Crystal & Space group & Functional & Result & expt. \\
\hline
Ba$_3$Sc$_2$TaO$_9$ & P-3m1, No. 164 & r2SCAN & shear modulus 84.8 GPa; Young's modulus 214 GPa; Poisson ratio 0.26; density 6.45 g/cm³; hydrostatic bulk modulus 148 GPa; universal anisotropy index 0.03 & - \\
magnesium tetraboride (MgB$_4$) & Pnma, No. 62 & r2SCAN & shear modulus 120 GPa; Young's modulus 289 GPa & - \\
V2Ru5Si & Pbam & r2SCAN & shear modulus 147 GPa; Young's modulus 378 GPa; Poisson ratio 0.28; density 10 g/cm³; hydrostatic bulk modulus 289 GPa; universal anisotropy index 0.18 & - \\
wurtzite magnesium telluride & - & r²SCAN+rVV10 & shear modulus 12.7 GPa; Young's modulus 34.4 GPa; Poisson ratio 0.35; density 3.77 g/cm³; hydrostatic bulk modulus 38.5 GPa; universal anisotropy index 0.15 & density 3.85 g/cm³ (wurtzite) \\
Sc$_2$Si$_3$ & Fdd2, No. 43 & r2SCAN & shear modulus 55.2 GPa; Young's modulus 142 GPa; Poisson ratio 0.28; density 3.50 g/cm³; hydrostatic bulk modulus 108 GPa; universal anisotropy index 0.14 & - \\
BaMg4Ga2 & Cmmm & r2SCAN & shear modulus 28.2 GPa; Young's modulus 68.5 GPa; Poisson ratio 0.22; density 3.56 g/cm³; hydrostatic bulk modulus 39.9 GPa; universal anisotropy index 0.82 & - \\
ordered Mg$_{0.5}$Cd$_{0.5}$O & R-3m, No. 166 & r2SCAN & shear modulus 77.1 GPa; Young's modulus 198 GPa; Poisson ratio 0.29; density 6.27 g/cm³; hydrostatic bulk modulus 154 GPa; universal anisotropy index 0.10 & - \\
InRu$_2$O$_6$ & P321, No. 150 & r2SCAN & shear modulus 97 GPa; Young's modulus 255 GPa & - \\
SmAlGe & I4$_1$md, No. 109 & r2SCAN & shear modulus 58.4 GPa; Young's modulus 143 GPa; Poisson ratio 0.22; density 6.41 g/cm³; hydrostatic bulk modulus 84.3 GPa; universal anisotropy index 0.18 & - \\
Ti4PdCu & P4/mmm & r2SCAN & shear modulus 58.4 GPa; Young's modulus 154 GPa; Poisson ratio 0.32; density 6.41 g/cm³; hydrostatic bulk modulus 143 GPa; universal anisotropy index 1.2 & - \\
A15 Ti$_3$Hg & Pm-3n, No. 223 & r2SCAN & shear modulus 77.0 GPa; Young's modulus 191 GPa; Poisson ratio 0.24; density 8.25 g/cm³; hydrostatic bulk modulus 122 GPa; universal anisotropy index 0.08 & - \\
PdAsSe & P2$_1$3, No. 198 & r2SCAN & shear modulus 40 GPa; Young's modulus 105 GPa & - \\
Zr$_2$Al$_2$SiTe & Cmcm, No. 63 & r²SCAN+rVV10 & shear modulus 62 GPa; Young's modulus 153 GPa & - \\
Ba$_2$Cd$_3$Bi$_4$ & Cmce, No. 64 & r²SCAN+rVV10 & shear modulus 19 GPa; Young's modulus 50 GPa & - \\
Mn$_2$Co & C2/m, No. 12 & r2SCAN & shear modulus 65.8 GPa; Young's modulus 166 GPa; Poisson ratio 0.26; density 7.44 g/cm³; hydrostatic bulk modulus 115 GPa; universal anisotropy index 4.1 & - \\
LaNi4Ir & Cmmm & r2SCAN & shear modulus 69.9 GPa; Young's modulus 183 GPa; Poisson ratio 0.31; density 10.6 g/cm³; hydrostatic bulk modulus 159 GPa; universal anisotropy index 0.17 & - \\
Mn$_2$NbSn & Fm-3m, No. 225 & r2SCAN & shear modulus 46 GPa; Young's modulus 122 GPa & - \\
BiGaV$_2$O$_8$ & P-3m1, No. 164 & r2SCAN & shear modulus 34.2 GPa; Young's modulus 93.2 GPa; Poisson ratio 0.36; density 5.10 g/cm³; hydrostatic bulk modulus 114 GPa; universal anisotropy index 0.72 & - \\
Nb2Fe3Sn & P63/mmc & r2SCAN & shear modulus 70 GPa; Young's modulus 183 GPa & - \\
MgPd2Zn2 & C2/m & r2SCAN & shear modulus 26.3 GPa; Young's modulus 73.1 GPa; Poisson ratio 0.39; density 8.29 g/cm³; hydrostatic bulk modulus 112 GPa; universal anisotropy index 21 & - \\
C8H14O8 & P-1 & r²SCAN+rVV10 & shear modulus 9.5 GPa; Young's modulus 24.2 GPa; Poisson ratio 0.27; density 1.60 g/cm³; hydrostatic bulk modulus 17.2 GPa; universal anisotropy index 0.88 & - \\
Hf3Ti2Si3B & P63/mcm & r2SCAN & shear modulus 117 GPa; Young's modulus 283 GPa & - \\
Cs$_3$MnO$_4$ & Imm2, No. 44 & r²SCAN+U & shear modulus 10.4 GPa; Young's modulus 27.4 GPa; Poisson ratio 0.32; density 4.58 g/cm³; hydrostatic bulk modulus 26.1 GPa; universal anisotropy index 1.1 & - \\
Sr2Pt3Ga4Sn & P-4m2 & r2SCAN & shear modulus 22.5 GPa; Young's modulus 62.4 GPa; Poisson ratio 0.39; density 9.30 g/cm³; hydrostatic bulk modulus 90.3 GPa; universal anisotropy index 0.14 & - \\
Sr$_2$TiSnO$_6$ & Fm-3m, No. 225 & r2SCAN & shear modulus 107 GPa; Young's modulus 268 GPa; Poisson ratio 0.25; density 5.75 g/cm³; hydrostatic bulk modulus 177 GPa; universal anisotropy index 0.01 & - \\
Ti$_2$Nb$_3$Co$_4$CuGe$_5$ & I-4m2, No. 119 & r2SCAN & shear modulus 99 GPa; Young's modulus 251 GPa & - \\
HfNi6Ge4 & P-6m2 & r2SCAN & shear modulus 61.8 GPa; Young's modulus 166 GPa; Poisson ratio 0.35; density 9.56 g/cm³; hydrostatic bulk modulus 181 GPa; universal anisotropy index 0.21 & - \\
Mg2Ge2AsP3 & C2 & r2SCAN & shear modulus 34 GPa; Young's modulus 87 GPa & - \\
Mn$_3$Ta$_2$O$_8$ & C2/c, No. 15 & r²SCAN+U & shear modulus 51 GPa; Young's modulus 137 GPa & - \\
ordered BaTe$_{0.25}$Se$_{0.25}$S$_{0.5}$ & P2/m, No. 10 & r²SCAN+rVV10 & shear modulus 23.3 GPa; Young's modulus 58.7 GPa; Poisson ratio 0.26; density 4.73 g/cm³; hydrostatic bulk modulus 40.7 GPa; universal anisotropy index 1.1 & - \\
barium yttrium telluride (BaYTe2) & R-3m & r²SCAN+rVV10 & shear modulus 26.8 GPa; Young's modulus 67.9 GPa; Poisson ratio 0.27; density 5.75 g/cm³; hydrostatic bulk modulus 48.2 GPa; universal anisotropy index 2.3 & - \\
La$_2$Ru$_2$Ge & C2/c, No. 15 & r2SCAN & shear modulus 21.4 GPa; Young's modulus 59.6 GPa; Poisson ratio 0.40; density 8.39 g/cm³; hydrostatic bulk modulus 90.3 GPa; universal anisotropy index 1.6 & - \\